Fe<sub>2</sub>Si<sub>5</sub>V<sub>4</sub> (#72) by DFT (r2SCAN) => energy above hull 20 meV/atom, cohesive energy 5.13 eV/atom, states at Fermi level 0.57 per eV per atom, unenhanced Sommerfeld coefficient 14.9 mJ/(mol K²), density 5.58 g/cm³
BaRhPdSn2 (I-4m2) by DFT (r2SCAN) => energy above hull 42 meV/atom, cohesive energy 4.29 eV/atom, states at Fermi level 0.63 per eV per atom, unenhanced Sommerfeld coefficient 7.40 mJ/(mol K²), density 7.75 g/cm³, formation energy with spin-orbit coupling -0.664 eV/atom
CN<sub>3</sub>Ti<sub>8</sub> (#12) by DFT (r2SCAN) => energy above hull 37 meV/atom, cohesive energy 6.20 eV/atom, states at Fermi level 0.61 per eV per atom, unenhanced Sommerfeld coefficient 17.3 mJ/(mol K²), density 4.82 g/cm³
La2Pt4Ga3Sn (P-4m2) by DFT (r2SCAN) => energy above hull 5 meV/atom, cohesive energy 5.28 eV/atom, states at Fermi level 0.49 per eV per atom, unenhanced Sommerfeld coefficient 11.6 mJ/(mol K²), density 11.33 g/cm³, formation energy with spin-orbit coupling -1.027 eV/atom
CrPd2Pt (I-4m2) by DFT (r2SCAN) => energy above hull 21 meV/atom, cohesive energy 4.56 eV/atom, states at Fermi level 0.88 per eV per atom, unenhanced Sommerfeld coefficient 8.24 mJ/(mol K²), density 12.96 g/cm³, formation energy with spin-orbit coupling -0.215 eV/atom
HgSeSn (#63) by r2SCAN+rVV10 => energy above hull 67 meV/atom, cohesive energy 2.56 eV/atom, states at Fermi level 0.06 per eV per atom, unenhanced Sommerfeld coefficient 0.39 mJ/(mol K²), density 8.09 g/cm³, formation energy with spin-orbit coupling -0.231 eV/atom
SeSnTi (#129) by DFT (r2SCAN) => energy above hull 287 meV/atom, cohesive energy 4.06 eV/atom, states at Fermi level 0.37 per eV per atom, unenhanced Sommerfeld coefficient 2.61 mJ/(mol K²), density 6.68 g/cm³, formation energy with spin-orbit coupling -0.573 eV/atom
Mn<sub>8</sub>NbZr<sub>3</sub> (#8) by DFT (r2SCAN) => energy above hull 34 meV/atom, cohesive energy 4.21 eV/atom, states at Fermi level 0.74 per eV per atom, unenhanced Sommerfeld coefficient 20.8 mJ/(mol K²), density 6.92 g/cm³
Ga<sub>3</sub>PdTa<sub>2</sub> (#194) by DFT (r2SCAN) => energy above hull 42 meV/atom, cohesive energy 5.15 eV/atom, states at Fermi level 0.32 per eV per atom, unenhanced Sommerfeld coefficient 4.56 mJ/(mol K²), density 12.3 g/cm³, formation energy with spin-orbit coupling -0.391 eV/atom
Ag<sub>2</sub>Au<sub>9</sub>Ca (#166) by DFT (r2SCAN) => energy above hull 52 meV/atom, cohesive energy 3.42 eV/atom, states at Fermi level 0.28 per eV per atom, unenhanced Sommerfeld coefficient 8.0 mJ/(mol K²), density 14.18 g/cm³, formation energy with spin-orbit coupling -0.211 eV/atom
Al<sub>2</sub>Ba<sub>2</sub>GaPt (#99) by DFT (r2SCAN) => energy above hull 65 meV/atom, cohesive energy 3.97 eV/atom, states at Fermi level 0.41 per eV per atom, unenhanced Sommerfeld coefficient 5.76 mJ/(mol K²), density 5.94 g/cm³, formation energy with spin-orbit coupling -0.662 eV/atom
MnNaRhSe<sub>3</sub> (#63) by DFT (r2SCAN) => energy above hull 95 meV/atom, cohesive energy 3.68 eV/atom, states at Fermi level 0.10 per eV per atom, unenhanced Sommerfeld coefficient 1.38 mJ/(mol K²), density 5.57 g/cm³